Calculated properties

1. AgZn₅Ga₄ (R3̄m): DFT (r2SCAN) bulk modulus B 77 GPa
2. La₂WO₆ (P2₁/c): DFT (r2SCAN) bulk modulus B 68 GPa
3. MgNi2 (Fd-3m): DFT (r2SCAN) bulk modulus B 139 GPa
4. Nd₁₁Rh₄Cd₉ (Cmmm): DFT (r2SCAN) bulk modulus B 60 GPa
5. Sc3GeN (Pm-3m): DFT (r2SCAN) bulk modulus B 123 GPa
6. Ca2Ga2SiO6(OH)2 (I-42m): r2SCAN+rVV10 bulk modulus B 99 GPa
7. LaAuCd (P-62m): DFT-PBEsol bulk modulus B 79 GPa
8. silicon carbide (R3̄m): DFT (r2SCAN) bulk modulus B 82 GPa [experimental value: SiC (cubic, F-43m): bulk modulus = 225 GPa]
9. ScNb₂Si₂ (P4/mbm): DFT-PBEsol bulk modulus B 168 GPa
10. AgMnOSe (P4/nmm): DFT (r2SCAN) bulk modulus B 74 GPa
11. alpha-hafnium oxide phosphate: DFT (r2SCAN) bulk modulus B 92 GPa
12. AlAg (P6̄m2), 1:1 superlattice: DFT (LDA) bulk modulus B 116 GPa
13. ordered Ba₀.₅Sr₀.₅CaSn (Pmn2₁): CAM-B3LYP+SOC bulk modulus B 32 GPa
14. Ca2IrZn7 (P-4m2): DFT (r2SCAN) bulk modulus B 75 GPa
15. Ba₂Pd₃Au (R3̄m): DFT (r2SCAN) bulk modulus B 78 GPa
16. Ag₂VO(P₂O₇) (P2₁/c): r2SCAN+U bulk modulus B 73 GPa